ferroelectric orthorhombic hafnium oxide, Cd_Hf center / r2SCAN with HSE06 band edges (remark: further charges may be stable) / ZPL (e⁻ capture at q = -1) 4.91 eV / Franck–Condon relaxation energy on electron trapping by the -1 charge state 1.04 eV / mean phonon energy ħω for electron capture at q = -1 51 meV / lower bound on the HR factor for electron capture at charge -1 20.6 / configuration-coordinate crossing-point barrier for electron capture by the -1 charge state 3.60 eV / luminescence band maximum for radiative capture of an electron by the defect with charge -1 3.87 eV
MgHgO2 (space group C2/c), Hg vacancy / r2SCAN with HSE06 band edges (remark: The perfect crystal gains by a distortion that a defect or a carrier set off in another calculation, so it is probably unstable at 0 K, and these numbers are for the undistorted form) / ZPL (e⁻ capture at q = -1) 1.70 eV / Franck–Condon relaxation energy on electron trapping by the -1 charge state 0.91 eV / mean phonon energy ħω for electron capture at q = -1 43 meV / lower bound on the HR factor for electron capture at charge -1 21.3 / configuration-coordinate crossing-point barrier for electron capture by the -1 charge state 0.17 eV / luminescence band maximum for radiative capture of an electron by the defect with charge -1 0.79 eV
BaSc2Si3O10 (space group P21/m, No. 11), K_Ba center / r2SCAN with HSE06 band edges (remark: further charges may be stable) / ZPL (e⁻ capture at q = 0) 5.42 eV / Franck–Condon relaxation energy on electron trapping by the 0 charge state 1.36 eV / mean phonon energy ħω for electron capture at q = 0 75 meV / lower bound on the HR factor for electron capture at charge 0 18.2 / configuration-coordinate crossing-point barrier for electron capture by the 0 charge state 3.04 eV / luminescence band maximum for radiative capture of an electron by the defect with charge 0 4.06 eV
TiSn9O20 (space group C2/m), Pm on Sn's site, site 4i at 0.2 0 0.2 / r2SCAN with HSE06 band edges (remark: further charges may be stable) / ZPL (e⁻ capture at q = 0) 2.43 eV / Franck–Condon relaxation energy on electron trapping by the 0 charge state 1.03 eV / mean phonon energy ħω for electron capture at q = 0 49 meV / lower bound on the HR factor for electron capture at charge 0 21.0 / configuration-coordinate crossing-point barrier for electron capture by the 0 charge state 0.47 eV / luminescence band maximum for radiative capture of an electron by the defect with charge 0 1.40 eV
alpha-gallium phosphate (space group P3121, No. 152), S_O center, 6c (0.13, 0.73, 0.8) / r2SCAN with HSE06 band edges / ZPL (e⁻ capture at q = +1) 5.05 eV / Franck–Condon relaxation energy on electron trapping by the +1 charge state 1.10 eV / mean phonon energy ħω for electron capture at q = +1 73 meV / lower bound on the HR factor for electron capture at charge +1 15.1 / luminescence band maximum for radiative capture of an electron by the defect with charge +1 3.95 eV
wurtzite GaN (space group P63mc), Sr on Ga's site / r2SCAN with HSE06 band edges (remark: further charges may be stable) / ZPL (e⁻ capture at q = 0) 2.28 eV / Franck–Condon relaxation energy on electron trapping by the 0 charge state 0.52 eV / mean phonon energy ħω for electron capture at q = 0 55 meV / lower bound on the HR factor for electron capture at charge 0 9.4 / configuration-coordinate crossing-point barrier for electron capture by the 0 charge state 1.51 eV / luminescence band maximum for radiative capture of an electron by the defect with charge 0 1.76 eV
wurtzite AlN (space group P63mc), Ni on Al's site / DD-RSH-CAM / ZPL (e⁻ capture at q = 0) 4.25 eV / Franck–Condon relaxation energy on electron trapping by the 0 charge state 0.85 eV / mean phonon energy ħω for electron capture at q = 0 91 meV / lower bound on the HR factor for electron capture at charge 0 9.4 / configuration-coordinate crossing-point barrier for electron capture by the 0 charge state 3.39 eV / luminescence band maximum for radiative capture of an electron by the defect with charge 0 3.40 eV
Ba(OH)I (space group Pnma), N on O's site / r2SCAN+rVV10 with HSE06 band edges / ZPL (h⁺ capture at q = -1) 2.72 eV / structural relaxation energy after a defect of charge -1 captures a hole 0.80 eV / mean phonon energy ħω for hole capture at q = -1 31 meV / S (Huang–Rhys, lower bound) for h⁺ capture at q = -1 26.3 / photoluminescence peak energy for radiative recombination of a valence-band hole with the defect in charge state -1 1.92 eV
beta-silicon nitride, V_N center, Wyckoff position 2c at (1/3, 2/3, 0.25) / r2SCAN with HSE06 band edges (remark: further charges may be stable) / ZPL (e⁻ capture at q = +1) 2.90 eV / Franck–Condon relaxation energy on electron trapping by the +1 charge state 1.13 eV / mean phonon energy ħω for electron capture at q = +1 72 meV / lower bound on the HR factor for electron capture at charge +1 15.8 / configuration-coordinate crossing-point barrier for electron capture by the +1 charge state 0.70 eV / luminescence band maximum for radiative capture of an electron by the defect with charge +1 1.77 eV
ZnInGaO4 (space group R3m), Rh on Zn's site / r2SCAN with HSE06 band edges (remark: further charges may be stable) / ZPL (e⁻ capture at q = +2) 1.60 eV / Franck–Condon relaxation energy on electron trapping by the +2 charge state 0.91 eV / mean phonon energy ħω for electron capture at q = +2 67 meV / lower bound on the HR factor for electron capture at charge +2 13.5 / configuration-coordinate crossing-point barrier for electron capture by the +2 charge state 0.13 eV / luminescence band maximum for radiative capture of an electron by the defect with charge +2 0.69 eV
ordered Zr0.5Ti0.5O2 (space group P2/c, No. 13), Cl_O center, 4g (0.24, 0.08, 0.59) / r2SCAN with HSE06 band edges (remark: further charges may be stable) / ZPL (h⁺ capture at q = 0) 4.08 eV / structural relaxation energy after a defect of charge 0 captures a hole 0.72 eV / mean phonon energy ħω for hole capture at q = 0 81 meV / S (Huang–Rhys, lower bound) for h⁺ capture at q = 0 8.8 / classical energy barrier for hole capture by multiphonon emission at charge 0 3.95 eV / photoluminescence peak energy for radiative recombination of a valence-band hole with the defect in charge state 0 3.36 eV
15R-zinc sulfide, Zn_S center, 3a (0, 0, 0.32) / r2SCAN with HSE06 band edges (remark: further charges may be stable) / ZPL (e⁻ capture at q = +2) 1.74 eV / Franck–Condon relaxation energy on electron trapping by the +2 charge state 0.67 eV / mean phonon energy ħω for electron capture at q = +2 19 meV / lower bound on the HR factor for electron capture at charge +2 35.6 / configuration-coordinate crossing-point barrier for electron capture by the +2 charge state 0.43 eV / luminescence band maximum for radiative capture of an electron by the defect with charge +2 1.07 eV